1. TiRhPt (space group #44): PET-OMAD-S (machine-learned potential) cell volume 87.07 Å³, number of atoms in the cell 6
2. LiTaCoGa (space group #216): r2SCAN+rVV10 cell volume (Z = 4) 200.6 Å³
3. Y2PTe2S (space group #164): PBE cell volume (Z = 1) 147.7 Å³, volume per atom 24.62 Å³
4. In3Ga2P2Bi3 (space group R3m): r²SCAN cell volume (hexagonal axes) 920.4 Å³, number of formula units Z 3
5. Ba3GeS5 (space group #62): BEEF-vdW cell volume (Z = 4) 1039 Å³, volume per atom 28.85 Å³
6. Er2Ru3Si5 (space group #72): r²SCAN cell volume (40 atoms) 638.8 Å³
7. Ba2HfZrO6 (space group #123): r²SCAN cell volume 147.2 Å³, number of formula units Z 1
8. CoAg2Ni6Cu6 (space group #42): PBEsol cell volume 696.6 Å³, number of atoms in the cell 60
9. NbIrSi (space group #216): PET-OMAD-S (machine-learned potential) cell volume (Z = 4) 205.0 Å³
10. CrMo3Ru2 (space group #166): HSE06 cell volume (hexagonal axes, Z = 3) 258.4 Å³
11. Co2Ni2PtCuAl6 (space group #25): PET-OMat-S (machine-learned potential) cell volume (Z = 1) 151.2 Å³
12. Ba3HfZr2O9 (space group #123): SevenNet-0+D3(BJ) (machine-learned potential) cell volume (Z = 1) 224.6 Å³